Simulation summary

Task: estimate the DFT (r2SCAN) result for Au10Zn6Ga (P-31m).
Answer: energy above hull (E_hull) 44 meV atom⁻¹, cohesive energy per atom 2.86 eV atom⁻¹, total DOS at the Fermi energy 0.27 per eV per atom, unenhanced Sommerfeld coefficient γ 10.7 mJ/(mol K²), volumetric mass density 14.43 g/cm³ and SOC-corrected formation energy -0.161 eV atom⁻¹

Q: What does DFT (r2SCAN) give for Tm5In3 (P63/mcm)?
A: The energy above hull (E_hull) is 14 meV atom⁻¹, the total DOS at the Fermi energy is 1.09 per eV per atom, the unenhanced Sommerfeld coefficient γ is 20.64 mJ/(mol K²) and the volumetric mass density is 8.95 g/cm³.

Task: estimate the r²SCAN+rVV10 result for K3CeSn2Se6 (C2/m).
Answer: energy above hull (E_hull) 56 meV atom⁻¹, cohesive energy per atom 3.75 eV atom⁻¹, total DOS at the Fermi energy 0.56 per eV per atom, unenhanced Sommerfeld coefficient γ 15.7 mJ/(mol K²), volumetric mass density 4.56 g/cm³ and SOC-corrected formation energy -1.224 eV atom⁻¹

Q: What does DFT (r2SCAN) give for V₁₂PdGe₃ (Pmmm, No. 47)?
A: The energy above hull (E_hull) is 11 meV atom⁻¹, the cohesive energy per atom is 4.81 eV atom⁻¹, the total DOS at the Fermi energy is 1.11 per eV per atom, the unenhanced Sommerfeld coefficient γ is 41.8 mJ/(mol K²) and the volumetric mass density is 7.25 g/cm³.

Task: estimate the DFT (r2SCAN) result for LaThN₂ (R-3m, No. 166).
Answer: energy above hull (E_hull) 0.0 meV atom⁻¹, cohesive energy per atom 6.56 eV atom⁻¹, total DOS at the Fermi energy 0.33 per eV per atom, unenhanced Sommerfeld coefficient γ 3.16 mJ/(mol K²), volumetric mass density 9.24 g/cm³ and SOC-corrected formation energy -1.698 eV atom⁻¹

Task: estimate the DFT (r2SCAN) result for Pt6CuSn (P4/mmm).
Answer: energy above hull (E_hull) 37 meV atom⁻¹, cohesive energy per atom 5.39 eV atom⁻¹, total DOS at the Fermi energy 0.98 per eV per atom, unenhanced Sommerfeld coefficient γ 18.48 mJ/(mol K²), volumetric mass density 18.28 g/cm³ and SOC-corrected formation energy -0.205 eV atom⁻¹

Q: What does r²SCAN+rVV10 give for Ba₆PdN (C2/m, No. 12)?
A: The energy above hull (E_hull) is 50 meV atom⁻¹, the cohesive energy per atom is 3.18 eV atom⁻¹, the total DOS at the Fermi energy is 0.66 per eV per atom, the unenhanced Sommerfeld coefficient γ is 12.48 mJ/(mol K²) and the volumetric mass density is 4.35 g/cm³.

Q: What does DFT (r2SCAN) give for Hf₆CoAs₂ (P-62m, No. 189)?
A: The energy above hull (E_hull) is 3 meV atom⁻¹, the cohesive energy per atom is 6.11 eV atom⁻¹, the total DOS at the Fermi energy is 0.53 per eV per atom, the unenhanced Sommerfeld coefficient γ is 11.34 mJ/(mol K²), the volumetric mass density is 12.69 g/cm³ and the SOC-corrected formation energy is -0.713 eV atom⁻¹.

Task: estimate the DFT (r2SCAN) result for Ca₂Ni₃Cu (R-3m, No. 166).
Answer: energy above hull (E_hull) 5 meV atom⁻¹, cohesive energy per atom 3.78 eV atom⁻¹, total DOS at the Fermi energy 0.71 per eV per atom, unenhanced Sommerfeld coefficient γ 10.08 mJ/(mol K²) and volumetric mass density 5.74 g/cm³

Q: What does DFT (r2SCAN) give for Pd2Pt3Zn2 (C2/m)?
A: The energy above hull (E_hull) is 49 meV atom⁻¹, the cohesive energy per atom is 4.39 eV atom⁻¹, the total DOS at the Fermi energy is 0.51 per eV per atom, the unenhanced Sommerfeld coefficient γ is 8.40 mJ/(mol K²), the volumetric mass density is 15.13 g/cm³ and the SOC-corrected formation energy is -0.351 eV atom⁻¹.

Q: What does DFT (r2SCAN) give for SrMgPtGa2 (Imm2)?
A: The energy above hull (E_hull) is 53 meV atom⁻¹, the cohesive energy per atom is 3.66 eV atom⁻¹, the total DOS at the Fermi energy is 0.54 per eV per atom, the unenhanced Sommerfeld coefficient γ is 6.40 mJ/(mol K²), the volumetric mass density is 6.94 g/cm³ and the SOC-corrected formation energy is -0.676 eV atom⁻¹.

Q: What does DFT (r2SCAN) give for LaMgSi3 (Cmcm)?
A: The energy above hull (E_hull) is 101 meV atom⁻¹, the cohesive energy per atom is 4.33 eV atom⁻¹, the total DOS at the Fermi energy is 0.45 per eV per atom, the unenhanced Sommerfeld coefficient γ is 5.35 mJ/(mol K²) and the volumetric mass density is 3.99 g/cm³.

Q: What does DFT (r2SCAN) give for YNi2Al5 (Immm)?
A: The energy above hull (E_hull) is 10 meV atom⁻¹, the cohesive energy per atom is 4.53 eV atom⁻¹, the total DOS at the Fermi energy is 0.28 per eV per atom, the unenhanced Sommerfeld coefficient γ is 5.36 mJ/(mol K²) and the volumetric mass density is 4.39 g/cm³.

Q: What does DFT (r2SCAN) give for Sc3ZrP4 (Cmmm)?
A: The energy above hull (E_hull) is 0.0 meV atom⁻¹, the cohesive energy per atom is 5.59 eV atom⁻¹, the total DOS at the Fermi energy is 0.21 per eV per atom, the unenhanced Sommerfeld coefficient γ is 4.00 mJ/(mol K²) and the volumetric mass density is 3.89 g/cm³.

Task: estimate the DFT (r2SCAN) result for ZrFe3Si2 (C2/m).
Answer: energy above hull (E_hull) 28 meV atom⁻¹, cohesive energy per atom 5.29 eV atom⁻¹, total DOS at the Fermi energy 0.40 per eV per atom, unenhanced Sommerfeld coefficient γ 5.58 mJ/(mol K²) and volumetric mass density 6.36 g/cm³

Task: estimate the DFT (r2SCAN) result for Mn₂Fe (Cmcm, No. 63).
Answer: energy above hull (E_hull) 100 meV atom⁻¹, cohesive energy per atom 3.61 eV atom⁻¹, total DOS at the Fermi energy 0.65 per eV per atom, unenhanced Sommerfeld coefficient γ 4.62 mJ/(mol K²) and volumetric mass density 6.77 g/cm³

Task: estimate the DFT (r2SCAN) result for Hf₃Ti₃Al₂ (Pmmm, No. 47).
Answer: energy above hull (E_hull) 40 meV atom⁻¹, cohesive energy per atom 5.28 eV atom⁻¹, total DOS at the Fermi energy 0.86 per eV per atom, unenhanced Sommerfeld coefficient γ 16.16 mJ/(mol K²), volumetric mass density 8.25 g/cm³ and SOC-corrected formation energy -0.238 eV atom⁻¹

Task: estimate the DFT (r2SCAN) result for YMgCu₂ (Fm-3m, No. 225).
Answer: energy above hull (E_hull) 41 meV atom⁻¹, cohesive energy per atom 3.58 eV atom⁻¹, total DOS at the Fermi energy 0.71 per eV per atom, unenhanced Sommerfeld coefficient γ 6.68 mJ/(mol K²) and volumetric mass density 5.51 g/cm³

Task: estimate the DFT (r2SCAN) result for Zr₂NiPd (Amm2, No. 38).
Answer: energy above hull (E_hull) 28 meV atom⁻¹, cohesive energy per atom 5.57 eV atom⁻¹, total DOS at the Fermi energy 0.53 per eV per atom, unenhanced Sommerfeld coefficient γ 5.00 mJ/(mol K²) and volumetric mass density 8.08 g/cm³

Task: estimate the DFT (r2SCAN) result for CaTi₄Ir₅ (P4/mmm, No. 123).
Answer: energy above hull (E_hull) 22 meV atom⁻¹, cohesive energy per atom 6.49 eV atom⁻¹, total DOS at the Fermi energy 0.67 per eV per atom, unenhanced Sommerfeld coefficient γ 15.8 mJ/(mol K²), volumetric mass density 12.54 g/cm³ and SOC-corrected formation energy -0.837 eV atom⁻¹

Task: estimate the DFT (r2SCAN) result for FeNi2Rh (I4/mmm).
Answer: energy above hull (E_hull) 20 meV atom⁻¹, cohesive energy per atom 4.97 eV atom⁻¹, total DOS at the Fermi energy 0.38 per eV per atom, unenhanced Sommerfeld coefficient γ 3.56 mJ/(mol K²) and volumetric mass density 9.66 g/cm³

Task: estimate the DFT (r2SCAN) result for UPdSb (P6₃/mmc, No. 194).
Answer: energy above hull (E_hull) 29 meV atom⁻¹, cohesive energy per atom 4.78 eV atom⁻¹, total DOS at the Fermi energy 0.40 per eV per atom, unenhanced Sommerfeld coefficient γ 2.85 mJ/(mol K²), volumetric mass density 10.87 g/cm³ and SOC-corrected formation energy -0.714 eV atom⁻¹
In the lab, it shows a Sommerfeld coefficient of 62.1 mJ/(mol K²) (CaIn2 type, low-temperature C/T, lowest T or extrapolated to 0 K).

Q: What does DFT (r2SCAN) give for Y₂NiRh₃As₄ (P-4m2, No. 115)?
A: The energy above hull (E_hull) is 122 meV atom⁻¹, the cohesive energy per atom is 4.96 eV atom⁻¹, the total DOS at the Fermi energy is 0.58 per eV per atom, the unenhanced Sommerfeld coefficient γ is 13.7 mJ/(mol K²) and the volumetric mass density is 8.07 g/cm³.

Q: What does DFT (r2SCAN) give for Ni₃IrSi₂ (Pmc2₁, No. 26)?
A: The energy above hull (E_hull) is 0.0 meV atom⁻¹, the cohesive energy per atom is 5.62 eV atom⁻¹, the total DOS at the Fermi energy is 0.27 per eV per atom, the unenhanced Sommerfeld coefficient γ is 3.78 mJ/(mol K²), the volumetric mass density is 10.16 g/cm³ and the SOC-corrected formation energy is -0.545 eV atom⁻¹.

Task: estimate the DFT (r2SCAN) result for La₆ZrO₁₂ (R-3, No. 148).
Answer: energy above hull (E_hull) 92 meV atom⁻¹, cohesive energy per atom 6.79 eV atom⁻¹, total DOS at the Fermi energy 0.39 per eV per atom, unenhanced Sommerfeld coefficient γ 17.5 mJ/(mol K²) and volumetric mass density 5.96 g/cm³

Task: estimate the r²SCAN+rVV10 result for La₄SiTe₃ (P2/c, No. 13).
Answer: energy above hull (E_hull) 1 meV atom⁻¹, cohesive energy per atom 5.31 eV atom⁻¹, total DOS at the Fermi energy 0.43 per eV per atom, unenhanced Sommerfeld coefficient γ 8.16 mJ/(mol K²), volumetric mass density 6.06 g/cm³ and SOC-corrected formation energy -1.647 eV atom⁻¹

Q: What does DFT (r2SCAN) give for CeAc₄N₅ (I4, No. 79)?
A: The energy above hull (E_hull) is 10 meV atom⁻¹, the cohesive energy per atom is 5.56 eV atom⁻¹, the total DOS at the Fermi energy is 0.38 per eV per atom, the unenhanced Sommerfeld coefficient γ is 8.9 mJ/(mol K²), the volumetric mass density is 9.10 g/cm³ and the SOC-corrected formation energy is -1.364 eV atom⁻¹.

Task: estimate the DFT (r2SCAN) result for Zr4InGe7 (I-4m2).
Answer: energy above hull (E_hull) 21 meV atom⁻¹, cohesive energy per atom 4.95 eV atom⁻¹, total DOS at the Fermi energy 0.23 per eV per atom, unenhanced Sommerfeld coefficient γ 6.5 mJ/(mol K²) and volumetric mass density 7.32 g/cm³

Task: estimate the DFT (r2SCAN) result for SrSc2Pt3 (P4/mmm).
Answer: energy above hull (E_hull) 26 meV atom⁻¹, cohesive energy per atom 5.64 eV atom⁻¹, total DOS at the Fermi energy 0.53 per eV per atom, unenhanced Sommerfeld coefficient γ 7.56 mJ/(mol K²), volumetric mass density 10.65 g/cm³ and SOC-corrected formation energy -1.114 eV atom⁻¹

Q: What does DFT (r2SCAN) give for La6PdZn2 (P-62m)?
A: The energy above hull (E_hull) is 52 meV atom⁻¹, the cohesive energy per atom is 3.71 eV atom⁻¹, the total DOS at the Fermi energy is 0.95 per eV per atom, the unenhanced Sommerfeld coefficient γ is 20.07 mJ/(mol K²) and the volumetric mass density is 6.75 g/cm³.

Task: estimate the DFT (r2SCAN) result for Pd8Zn3As2 (Cmmm).
Answer: energy above hull (E_hull) 77 meV atom⁻¹, cohesive energy per atom 3.70 eV atom⁻¹, total DOS at the Fermi energy 0.24 per eV per atom, unenhanced Sommerfeld coefficient γ 7.4 mJ/(mol K²) and volumetric mass density 9.78 g/cm³

Q: What does DFT (r2SCAN) give for Rh4PdGa5 (P4/mmm)?
A: The energy above hull (E_hull) is 28 meV atom⁻¹, the cohesive energy per atom is 4.69 eV atom⁻¹, the total DOS at the Fermi energy is 0.32 per eV per atom, the unenhanced Sommerfeld coefficient γ is 7.6 mJ/(mol K²) and the volumetric mass density is 10.46 g/cm³.